Calculated properties

r²SCAN run on PdPt3Ge2 (palladium platinum germanide) (space group Pmc21) finished: formation energy = -0.43 eV/atom
r²SCAN run on YZrIr4 intermetallic (space group F-43m) finished: formation energy = -0.79 eV/atom